optB86b-vdW run on Co3Al2Si3O12 (space group Ia-3d) finished: conventional cell volume = 1512 Å³, number of formula units Z = 8
r2SCAN+rVV10 run on Rb2PaNp2Se6 (space group C2/m) finished: volume of the conventional unit cell (Z = 2) = 756.8 Å³